Simulation summary

With r2SCAN+rVV10 with HSE06 band edges, we obtain for the Pnma NiGe(001)/P6_3mc AlN(11-20) interface (remark: this method failed a lab check: a barrier's change between two metals on one substrate) a barrier height Φ_Bn of 2.85 eV and a barrier height Φ_Bp of 2.79 eV. With r2SCAN+rVV10 with HSE06 band edges, we obtain for the P6_3mc Ru7B3(11-20)/P4_2/mnm ZnF2(100) interface (remark: this method failed a lab check: a barrier's change between two metals on one substrate) a barrier height Φ_Bn of 1.91 eV and a barrier height Φ_Bp of 4.24 eV. Calculations on the a-Ta0.9Al0.1O2.06N0.23/GaN heterojunction with r2SCAN with hybrid band edges (remark: a learned potential made the glass; this method failed a lab check: barrier for electrons) yield an electron barrier height of 1.093 eV. With r2SCAN+rVV10 with HSE06 band edges, we obtain for the Pm-3m LaMg(110)/P6_3/mmc InSe(0001) interface (remark: this method failed a lab check: a barrier's change between two metals on one substrate) a barrier height Φ_Bn of 0.59 eV and a barrier height Φ_Bp of 0.53 eV. Calculations on P63/mmc NiAs(10-10) on Pmc21 AlGaN2(100) [wurtzite (11-20)] with r2SCAN+rVV10 with HSE06 band edges (remark: this method failed a lab check: a barrier's change between two metals on one substrate) yield a barrier height Φ_Bn of 1.79 eV and a barrier height Φ_Bp of 2.60 eV. Calculations on the TaN(110)–1L α-In2Se3 (tetrahedral In down) interface with r2SCAN+rVV10 with HSE06 band edges (remark: the sheet didn't stay whole; this method failed a lab check: a barrier's change between two contacts, against spectra) yield a barrier height Φ_Bn of 0.527 eV and a barrier height Φ_Bp of 1.011 eV. Calculations on Sc on AlP(001) with r2SCAN with HSE06 band edges (remark: this method failed a lab check: a barrier's change between two contacts on one III–V crystal; this method failed a lab check: a barrier's change between two nitrides or other such compounds on Si or Ge) yield a barrier height Φ_Bn of 0.30 eV and a barrier height Φ_Bp of 1.95 eV. Calculations on TiC on 6H-SiC(0001) with r2SCAN with HSE06 band edges (remark: this method failed its lab check) yield a barrier height Φ_Bn of 0.89 eV and a barrier height Φ_Bp of 2.02 eV.